First-principles data

Calculations on Ca4SiO6 in R-3c (element: Ca) with r2SCAN, harmonic yield a one-dimensional root-mean-square displacement of calcium at 298 K from r2SCAN of 0.075 angstrom.